Simulation summary

[r2SCAN+U] FeNbF6 (P-1): unit cell volume = 114.2 Å³, number of formula units Z = 1
[DFT-LDA] Hf5ZrC3N3 (Cm): unit cell volume = 279.7 Å³, number of formula units Z = 2, volume per atom = 11.66 Å³
[r2SCAN meta-GGA] Ba3Ga2N4 (Pnna): unit cell volume = 655.6 Å³, number of atoms in the cell = 36
[PET-MAD-S 1.6 (machine-learned potential)] AgRhO₂ (R-3m, no. 166) (remark: doubtful: it relaxed to a cell whose proportions differ from the given one's by over 8%): unit cell volume (hexagonal axes) = 141.6 Å³, number of formula units Z = 3, volume per atom = 11.80 Å³
[r2SCAN meta-GGA] Mn₃Cu₂ (I4/mmm, no. 139): unit cell volume (10 atoms) = 133.5 Å³, volume per atom = 13.35 Å³
[HSEsol] CsGaI₄ (Pnma, no. 62): unit cell volume (Z = 4) = 1139 Å³
[r2SCAN meta-GGA] ZnCrSe₂ (P3m1, no. 156): unit cell volume = 85.68 Å³, number of atoms in the cell = 4
[DFT (PBE)] ilmenite CdTiO₃: unit cell volume (hexagonal axes) = 368.7 Å³, number of formula units Z = 6
[PET-OMAD-S (machine-learned potential)] InAlSb2 (Pmn21): unit cell volume = 253.3 Å³, number of formula units Z = 2
[revTPSS] Zr₂InC MAX phase (P6₃/mmc, no. 194): unit cell volume (8 atoms) = 144.6 Å³
[PET-OMat-S (machine-learned potential)] ordered Ga₂Te₀.₅Se₂.₅ (P1, no. 1): unit cell volume (10 atoms) = 272.4 Å³
[r2SCAN meta-GGA] YPdAl₂ (Cmcm, no. 63): unit cell volume (16 atoms) = 304.3 Å³